Calculated properties

Task: estimate the PET-OMat-S+D3(BJ) (machine-learned potential) result for trigonal ZnCd5S2Te4 in P3m1.
Answer: cell volume V 363.2 Å³ and number of formula units Z 1

Task: estimate the r²SCAN+D3(BJ) result for rhombohedral RbBrF2 in R-3m.
Answer: cell volume V (hexagonal axes, 12 atoms) 317.8 Å³

Q: What does SevenNet-0 (machine-learned potential) give for monoclinic Li2Y2SiS6 in Cc?
A: The cell volume V (44 atoms) is 987.9 Å³ and the volume per atom is 22.45 Å³.

Task: estimate the DFT-r2SCAN result for Ag2HfWO6 in R-3.
Answer: cell volume V (hexagonal axes, Z = 3) 367.4 Å³

Q: What does DFT-PBEsol give for rhombohedral Rh3Al4 in R-3m?
A: The cell volume V (hexagonal axes) is 305.0 Å³ and the number of atoms in the cell is 21.

Q: What does MACE-MPA-0 (machine-learned potential) give for rhombohedral KMg4Sb3 in R-3m?
A: The cell volume V (hexagonal axes) is 742.9 Å³, the number of formula units Z is 3 and the volume per atom is 30.96 Å³.

Q: What does r²SCAN+rVV10 give for monoclinic C6O3N6 in P21/c?
A: The cell volume V is 738.6 Å³ and the number of atoms in the cell is 60.

Task: estimate the DFT-r2SCAN result for rhombohedral Pd15As2 in R-3.
Answer: cell volume V (hexagonal axes, 51 atoms) 781.8 Å³

Q: What does DFT-r2SCAN give for monoclinic Ag2IrWO6 in P21/m?
A: The cell volume V is 266.2 Å³ and the number of formula units Z is 2.

Task: estimate the r²SCAN+rVV10 result for orthorhombic Ba2Zn4AlGaGe2 in Amm2.
Answer: cell volume V 429.8 Å³ and number of formula units Z 2

Task: estimate the rSCAN result for orthorhombic Pb3HgS3Te in Pmm2.
Answer: cell volume V (8 atoms) 228.1 Å³ and volume per atom 28.51 Å³

Q: What does SG4 give for Pt2Au in P-3m1?
A: The cell volume V (Z = 1) is 46.69 Å³.

Task: estimate the r²SCAN+rVV10 result for monoclinic ZnRh2SiS6 in P21.
Answer: cell volume V (Z = 8) 1450 Å³ and volume per atom 18.12 Å³

Q: What does r²SCAN+U give for Li3MnFe4O8 in P1?
A: The cell volume V (Z = 2) is 369.3 Å³.

Task: estimate the DFT-r2SCAN result for TbNi2Sn2 in P4/nmm.
Answer: cell volume V (10 atoms) 191.1 Å³

Task: estimate the HSE06+D3 result for cubic ordered InAs0.875P0.125 in F-43m.
Answer: cell volume V 1727 Å³ and number of atoms in the cell 64